Simulation summary

NiMoB2O6 [R-3], temperature: 300 by Boltzmann equation in r²SCAN+U -> mean fractional linewidth ⟨Γ/ω⟩ at T = 300 K from the r2SCAN+U phonon Boltzmann equation 0.91 %, coherence fraction κ_C/κ_L at 300 K (r2SCAN+U, BTE) 1.32 %